crystal; symmetry; method; result
BeAt₂O₆; No. 4; DFT (r2SCAN); "volume of the conventional unit cell 246.8 Å³; number of formula units Z 2"
Hf₂GaAl; No. 12; DFT (r2SCAN); "volume of the conventional unit cell 602.9 Å³; number of atoms in the cell 32"
CuFeBr₄; No. 65; DFT (PBE); "volume of the conventional unit cell 317.7 Å³; number of atoms in the cell 12; volume per atom 26.47 Å³"
Ta₃Ni₂; No. 139; DFT (r2SCAN); "volume of the conventional unit cell 150.6 Å³; number of formula units Z 2; volume per atom 15.06 Å³"
C₅H₉Br₄FeN₂; No. 4; r2SCAN+rVV10; "volume of the conventional unit cell 608.6 Å³; number of formula units Z 2; volume per atom 14.49 Å³"
NaHf₂Cl₆; No. 162; DFT (r2SCAN); volume of the conventional unit cell (9 atoms) 217.6 Å³
CuMgAlSe3; Cm; hybrid DFT (HSE06); volume of the conventional unit cell (12 atoms) 279.6 Å³
NbSi₃C₄; No. 160; PET-MAD-S 1.6 (machine-learned potential); "volume of the conventional unit cell (hexagonal axes) 270.2 Å³; number of atoms in the cell 24"
Fe₄(C₂O₄)(PO₄)₂·2H₂O; No. 14; r2SCAN+U+rVV10; "volume of the conventional unit cell (Z = 2) 533.0 Å³; volume per atom 10.25 Å³"
Zr₆RuSi₂; No. 189; DFT (LDA); volume of the conventional unit cell (9 atoms) 168.7 Å³
Ti₅Si₄; No. 62; DFT (r2SCAN); "volume of the conventional unit cell 542.9 Å³; number of atoms in the cell 36"
In₂GaAl₄P₇; No. 44; GFN1-xTB (tight binding); volume of the conventional unit cell (Z = 2) 638.9 Å³